First-principles data

Within SevenNet-l3i5 (machine-learned potential), Ti6CSb2 (P-62m) is found to have a unit cell volume (Z = 1) of 146.9 Å³ and a volume per atom of 16.32 Å³.